| formula | symmetry | functional | real part of the relative permittivity at 633 nm | optical dielectric constant (imaginary part, 633 nm) |
|---|---|---|---|---|
| Mg4Ag3In2 | C2/m | r²SCAN | -24 | 18 |